Computed values

HSE06 predicts that Ti2In in P63/mmc has a conventional cell volume (Z = 2) of 109.5 Å³.

r²SCAN+SOC predicts that Nb8AlGaGe2 in P422, No. 89 has a cell volume V (12 atoms) of 205.0 Å³.

r2SCAN predicts that Yb7As3 in P6_3mc, No. 186 has a volume of the unit cell (Z = 2) of 545.0 Å³ and a volume per atom of 27.25 Å³.

BEEF-vdW predicts that Hf3Zn2Ga in P-3m1, No. 164 has a volume of the unit cell of 109.6 Å³, a number of atoms in the cell of 6 and a volume per atom of 18.27 Å³.

SevenNet-l3i5 (machine-learned potential) gives HfPtSi in Pnma a unit cell volume (12 atoms) of 195.5 Å³.

PBEsol predicts that Hf2Ni12Si7 in P-3, No. 147 has a conventional cell volume (21 atoms) of 252.6 Å³.

r2SCAN gives Zr5Si2SbO in Cmcm, No. 63 a cell volume V of 639.0 Å³ and a number of formula units Z of 4.

r2SCAN gives NbW in Cmmm, No. 65 a volume of the conventional unit cell (Z = 2) of 67.07 Å³.

SevenNet-l3i5 (machine-learned potential) gives HgZnS2 in Cm, No. 8 a unit-cell volume of 563.5 Å³ and a number of formula units Z of 6.

rev-vdW-DF2 gives TaTi3C2N2 in I4/mmm, No. 139 a volume of the conventional unit cell of 161.2 Å³ and a number of atoms in the cell of 16.

r²SCAN+D3(BJ) predicts that ZrSnS4 in Cm, No. 8 has a cell volume of 555.2 Å³, a number of formula units Z of 4 and a volume per atom of 23.13 Å³.

PBE predicts that alpha-cristobalite germanium dioxide has a volume of the unit cell (12 atoms) of 188.6 Å³.

rigid-ion Morse (force field) gives rock-salt BaO in Fm-3m a unit-cell volume (8 atoms) of 166.5 Å³ and a volume per atom of 20.81 Å³.

PBEsol gives Ag2In2SnSb in R3m, No. 160 a cell volume (hexagonal axes) of 439.2 Å³, a number of atoms in the cell of 18 and a volume per atom of 24.40 Å³.

r²SCAN+SOC predicts that CdZrZn in P4/nmm, No. 129 has a volume of the unit cell of 116.5 Å³ and a number of atoms in the cell of 6.

r2SCAN gives CaMn2Si2N in I4/mmm (remark: not the ground state) a unit cell volume (Z = 2) of 177.7 Å³.

PBEsol+D3(BJ) predicts that CdIn2SnP4 in I-42m, No. 121 has a unit cell volume (16 atoms) of 391.2 Å³.

r2SCAN gives ordered Nb0.5Ta1.5C in C2/m, No. 12 a conventional cell volume of 333.8 Å³, a number of atoms in the cell of 24 and a volume per atom of 13.91 Å³.

PBEsol predicts that RuNi2Al3 in P4/mmm has a unit cell volume of 73.74 Å³ and a number of formula units Z of 1.

LDA predicts that MgPtAs2 in R3m has a volume of the conventional unit cell (hexagonal axes, 12 atoms) of 278.0 Å³.

rev-vdW-DF2 predicts that CdZnSe2 in P3m1 has a cell volume (4 atoms) of 106.1 Å³.

r2SCAN gives LiAl2VN4 in Cmmm, No. 65 a volume of the conventional unit cell of 134.2 Å³ and a number of atoms in the cell of 16.

r2SCAN gives Pt3PdSi4 in Pm a conventional cell volume of 120.0 Å³ and a number of atoms in the cell of 8.

r2SCAN gives Hf2TaPt6 in P4/mmm, No. 123 a cell volume (Z = 4) of 585.4 Å³.

LDA gives RuO2 in P42/mnm a volume of the conventional unit cell (Z = 2) of 60.18 Å³ and a volume per atom of 10.03 Å³.

optB88-vdW gives TaMo2 in Fd-3m, No. 227 a unit cell volume (Z = 8) of 410.3 Å³.

r²SCAN+rVV10 gives Cs3Ge2I4Cl3 in Imm2, No. 44 a cell volume of 921.8 Å³ and a number of atoms in the cell of 24.

r²SCAN+rVV10 gives Ba2La2Se5 in Cmcm a unit-cell volume (36 atoms) of 1207 Å³ and a volume per atom of 33.54 Å³.

HSE06 gives Na2GeTeO6 in R-3, No. 148 a unit cell volume (hexagonal axes, 30 atoms) of 311.3 Å³ and a volume per atom of 10.38 Å³.

r2SCAN predicts that UIr2Be2 in I4/mmm, No. 139 has a conventional cell volume (10 atoms) of 152.1 Å³ and a volume per atom of 15.21 Å³.

PBE gives LuGaO3 in P6_3/mmc, No. 194 a unit cell volume of 124.9 Å³, a number of formula units Z of 2 and a volume per atom of 12.49 Å³.

r2SCAN gives FeCoGaGe in F-43m, No. 216 a cell volume of 190.9 Å³ and a number of formula units Z of 4.